First-principles data

Formula	Symmetry	Theory	Result
Ag2 Ga2 S3 Te1	C2	PBEsol	cell volume 369.9 Å³; number of formula units Z 2
Al3 Mg3 O2 S1 Sb3	Cm	r2SCAN+D3(BJ)	volume of the conventional unit cell 525.9 Å³; number of formula units Z 2
Cu1 Pb1 Sc1 Te3	Cmcm	r2SCAN+rVV10	volume of the unit cell 644.4 Å³; number of atoms in the cell 24
MnFeAu2	I4/mmm	r2SCAN	unit cell volume 126.8 Å³; number of formula units Z 2
Ti6FeGa2	P-62m	MACE-MPA-0 (machine-learned potential)	cell volume (9 atoms) 142.6 Å³; volume per atom 15.84 Å³
Al2 Ni1 Ru2 Ti1	Cmmm	PBEsol	volume of the unit cell 156.6 Å³; number of formula units Z 2
K3 Ta1 Te4	I-43m	SCAN+rVV10	unit cell volume 607.8 Å³; number of formula units Z 2
O7 Sc2 Ti2	C2/m	LDA	cell volume V (Z = 2) 276.3 Å³
Si2SeS	C2	vdW-DF2	unit cell volume 214.8 Å³; number of formula units Z 2
O3 Ti5 Zr1	P31m	PBEsol	conventional cell volume 113.2 Å³; number of atoms in the cell 9
Ge1 O4 Sn1	Pmn2₁	LDA	unit cell volume 124.5 Å³; number of formula units Z 2
Ti2S4Br3Cl	P1	r2SCAN+D3(BJ)	volume of the unit cell 234.1 Å³; number of formula units Z 1